At the HSE level, aluminum-site niobium (Nb_Al) in non-crystalline Al25Si12.5O62.5 (mean over sites) (remark: this method failed its lab check; a learned potential made the glass; HSE06 spreads holes too much in silica) shows a (+2/+1) thermodynamic transition level above the valence band edge of 2.29 eV, a (+2/+1) thermodynamic transition level below the conduction band edge of 3.45 eV, a (+1/0) thermodynamic transition level above the valence band edge of 3.69 eV, a (+1/0) thermodynamic transition level below the conduction band edge of 2.05 eV, a (0/-1) thermodynamic transition level above the valence band edge of 4.58 eV and a (0/-1) thermodynamic transition level below the conduction band edge of 1.16 eV.
At the r²SCAN level, CaSnF6 [R-3, #148] shows a C11 of 22.8 GPa, a C12 of -13.7 GPa, a C13 of 8.4 GPa, a C33 of 35.9 GPa, a C44 of 24.8 GPa and a C14 of -13.5 GPa.
At the r²SCAN level, Ir3GaAl2 [P4/mmm, #123] shows a mean net atomic charge of Ir from Bader analysis of -1.83 e, a mean net atomic charge of Ga from Bader analysis of 0.90 e and a mean net atomic charge of Al from Bader analysis of 2.29 e.
According to r2SCAN+rVV10, AlAsS4 [P-42c, #112] has an average volume per atom of 25.1 Å³/atom.
According to r²SCAN, lead fluoride sulfate [C2/c, #15] has a calculated direct gap Eg^dir of 4.33 eV and a calculated band gap including spin-orbit coupling of 3.73 eV.
According to r2SCAN+rVV10 shifted to the HSE06 gap, KInNbCl6 [P-31c, #163] has a no(589 nm) of 1.89 and a nc(589 nm) of 1.86.
According to B3LYP, pyrochlore ytterbium dititanate has a formation energy per atom of -3.45 eV/atom.
At the r²SCAN level, Ca2CoRhSn4 [Amm2] shows a normalized volume derivative of the magnetic moment, (V/M)(dM/dV) of 12.9 and a bulk modulus B of 61.0 GPa.
At the r²SCAN level, Pd8Pt2Te [C2/m] shows a formation energy per atom of -0.11 eV/atom.
According to r²SCAN, the (110) face of Ca3Ga2As4 [Pnnm, #58] (outermost layer As, subsurface Ga, Ca and As, from the bulk band edges) has a surface ionisation energy of 4.66 eV.
At the rev-vdW-DF2 level, rhodium-site iridium (Ir_Rh) (site 3 of 3) in LaRh3 [C2/m, #12] (1 in 27) shows a DOS near EF (about ±0.4 eV) of 1.004 states/eV per atom.
According to r²SCAN, monobasic calcium phosphate [P-1, #2] has a shortest H–O bond length of 0.98 Å, a shortest P–O bond length of 1.50 Å and a shortest Ca–O bond length of 2.37 Å.
At the r²SCAN level, Ba8IrPtAu2 [P2/m] shows a density of states at the Fermi level with spin-orbit coupling of 0.48 per eV per atom.
At the r²SCAN level, Ba3CaGa4 [C2/m, #12] shows a 5p orbital population per Ba atom (occupied states) of 6.0, a centroid of the occupied Ba 5p PDOS (EF = 0) of -14.07 eV, a 4s orbital population per Ga atom (occupied states) of 1.3, a centroid of the occupied Ga 4s PDOS (EF = 0) of -5.84 eV, a 4p orbital population per Ga atom (occupied states) of 2.8 and a centroid of the occupied Ga 4p PDOS (EF = 0) of -1.51 eV.
According to r²SCAN, BaPdAlSi2 [I-4m2, #119] has an orbital-resolved DOS at EF for Ba 5d (eV⁻¹ per Ba atom) of 0.38, an orbital-resolved DOS at EF for Pd 4d (eV⁻¹ per Pd atom) of 0.21, an orbital-resolved DOS at EF for Al 3p (eV⁻¹ per Al atom) of 0.086 and an orbital-resolved DOS at EF for Si 3p (eV⁻¹ per Si atom) of 0.26.
At the r²SCAN level, SrCd2As2 [P-3m1, #164] shows a formation energy per atom of -0.79 eV/atom.
According to HSE, Mn2CoGe [F-43m, #216] (-2% biaxial strain in the (001) plane) (remark: doubtful: the run may have ended in a false, metastable or unconverged electronic or spin state; without LO-TO splitting) has a top zone-centre optical mode of 276 cm⁻¹.
At the r²SCAN level, InAl7N8 [Cm, #8] shows a shear elastic modulus of 117 GPa, a Young's modulus (Y) of 293 GPa, a negative ratio of transverse to axial strain of 0.25, a density ρ of 3.92 g/cm3, a bulk modulus B of 199 GPa and an elastic anisotropy index Aᵁ of 0.04.
At the full matrix elements in PBEsol, on HSE06's bands level, molybdenum(IV) telluride [R3m, #160] shows a hole mobility μh (full matrix elements) of 48 cm2/V·s.
At the r²SCAN level, SrN3Br [P21/m] shows a formation energy per atom of -0.92 eV/atom.
According to r²SCAN, Cd2HgMgS4 [Pmm2, #25] has a calculated minimum direct band gap of 1.410 eV.
According to r2SCAN with HSE06 band edges, Si on B's site in Li3BS3 [Pnma] (in the growth that favours it most) has a formation energy in the +1 charge state with the Fermi level at the valence band maximum of -0.12 eV, a formation energy in the 0 charge state with the Fermi level at the valence band maximum of 1.85 eV and a formation energy in the -1 charge state with the Fermi level at the valence band maximum of 4.69 eV.
At the r²SCAN level, Cu6InGa [Pmm2] shows a C44 of 42.9 GPa, a C55 of 40.8 GPa and a C66 of 56.0 GPa.
At the GGA-PBEsol level, the (11-20) face of Au3Zn [P-6m2, #187] (4.4 Å film) shows an electron work function of 4.86 eV.
According to r²SCAN, SrZn2F6 [P-31m, #162] has a C11 of 117 GPa, a C12 of 66.3 GPa, a C13 of 58.8 GPa, a C33 of 85.9 GPa, a C44 of 38.0 GPa and a C15 of 13.3 GPa.
According to r2SCAN+rVV10, Ga4Se4TeS [C2/m, #12] has an average volume per atom of 22.4 Å³/atom.
At the r2SCAN+rVV10 shifted to the HSE06 gap level, HgNp2I6 [P-31m, #162] shows a calculated onset energy in excess of the band gap Eg of 0.25 eV, a photon energy hν at the 10 per micron onset of direct absorption of 3.61 eV, a 589 nm absorption coefficient due to k-conserving transitions of 0.00 per μm and an ideal PCE at 0.5 μm absorber thickness (direct transitions only) of 6.9 %.
At the r2SCAN+U+rVV10 level, K2MoBr6 [I4/m] shows a calculated band gap of 1.09 eV.
At the r²SCAN level, ScMg2Ag [F-43m, #216] shows an orbital-resolved DOS at EF for Sc 3d (eV⁻¹ per Sc atom) of 1.34 and an orbital-resolved DOS at EF for Ag 4d (eV⁻¹ per Ag atom) of 0.041.
According to r2SCAN+rVV10, Cd2PdCl6 [C2/c, #15] has a calculated band gap of 1.88 eV.
According to r2SCAN+SOC, BiOSe [I4/mmm, #139] (remark: The undoped crystal's own electrons and holes change the coefficient by 10 μV/K or more up to 10¹⁹ per cm³ at 600 K and up to 10²⁰ at 900 K, and the second set's often at heavier doping and lower temperature too. Those values, of which some even have their sign reversed, hang on the gap, and on giving electrons and holes the same relaxation time. r2SCAN usually makes a gap too narrow. HSE06 gives these bands a gap of 0.86 eV) has an intrinsic Seebeck coefficient at 300 K of -348 μV/K, an intrinsic Seebeck coefficient at 600 K of -204 μV/K and an intrinsic Seebeck coefficient at 900 K of -154 μV/K.
According to r²SCAN, Mo2PdPt3 [Pmm2] has a CIELAB lightness of 83, an a* (CIELAB colour) of 0.00, a b* of -3 and a chroma (C*ab) of 3.